DFT results

InAl₇N₂As₆ [Pmm2] was studied in r2SCAN-L, where its cell volume V equals 315.5 Å³ and its number of atoms in the cell equals 16.

Within DFT (PBEsol), HfRu₂P₂ [I4/mmm] is found to have a cell volume V of 142.9 Å³ and a number of atoms in the cell of 10.

Pd₂Te₃ [R3̄] was studied in DFT (r2SCAN), where its cell volume V (hexagonal axes, Z = 6) equals 736.8 Å³ and its volume per atom equals 24.56 Å³.

Within AM05, B20 ruthenium monosilicide is found to have a cell volume V of 102.9 Å³ and a number of atoms in the cell of 8.

NdNiAuSi₃ [P6̄m2] was studied in DFT (PBE), where its cell volume V (6 atoms) equals 101.7 Å³ and its volume per atom equals 16.95 Å³.

Na₃LiSe₂ [P4̄m2] was studied in DFT (r2SCAN), where its cell volume V equals 144.2 Å³ and its number of atoms in the cell equals 6.

Within DFT (PBEsol), Ti₂CoNiGe₂ [Pmc2₁] is found to have a cell volume V (Z = 2) of 161.0 Å³.

MgAlSbTe [Pmn2₁] was studied in r2SCAN+rVV10, where its cell volume V equals 249.7 Å³ and its number of atoms in the cell equals 8.

Within r2SCAN+rVV10, C30H28Co2N6O10 [P-1] is found to have a cell volume V of 704.5 Å³ and a number of formula units Z of 1.

SnW₂O₈ [P2/c] was studied in DFT (r2SCAN), where its cell volume V equals 270.8 Å³ and its number of formula units Z equals 2.

NbFeAs [F4̄3m] was studied in DFT (PBEsol), where its cell volume V equals 178.8 Å³, its number of atoms in the cell equals 12 and its volume per atom equals 14.90 Å³.

caesium dichlorobromide (CsBrCl₂) [R3̄m] was studied in hybrid DFT (HSE06), where its cell volume V (hexagonal axes) equals 423.0 Å³ and its number of atoms in the cell equals 12.

SrAu₄In [F4̄3m] was studied in PET-OMat-S (machine-learned potential), where its cell volume V (24 atoms) equals 527.1 Å³.

Within DFT (PBE), TiHfN₂ [P6̄m2] is found to have a cell volume V (4 atoms) of 50.83 Å³.

Within DFT (r2SCAN), SrBi₂O₆ [P3̄1m] is found to have a cell volume V (Z = 1) of 144.3 Å³ and a volume per atom of 16.03 Å³.

Within DFT (r2SCAN), ZrCoNi [Imma] is found to have a cell volume V of 165.8 Å³ and a number of formula units Z of 4.